DFT-r2SCAN run on N6OP4 (space group Pnnm), (011) facet finished: surface energy σ = 0.89 J m⁻²
DFT-r2SCAN run on Bi2CaO6 (space group P-31m), (0001) facet (remark: perhaps lowered by a distortion) finished: surface energy σ = 1.41 J m⁻²
DFT-r2SCAN run on Co7Pt6 (space group R-3m), (02-21) surface finished: surface energy σ = 1.97 J m⁻²
DFT-r2SCAN run on MgPd3Sn (space group C2/c), (001) facet finished: surface energy σ = 1.09 J m⁻²
WC run on KCO2H (space group Cmcm), (100) facet, 11.7 Å thick (remark: doubtful: it includes the strain energy of another functional's geometry) finished: surface energy σ = 0.24 J m⁻²
DFT-r2SCAN run on Nb3S6Y (space group P63/mcm), (10-11) facet, outermost layer a half-occupied layer of Nb, subsurface S, S, Nb, S and Y finished: surface energy σ = 1.43 J m⁻²
DFT-r2SCAN run on Er2Ga5Pd3 (space group Cmc21), (021) facet finished: surface energy σ = 1.32 J m⁻²
DFT-r2SCAN run on C2N2O2Sr (space group R3c), (11-20) facet, outermost layer O, subsurface O and Sr finished: surface energy σ = 0.83 J m⁻²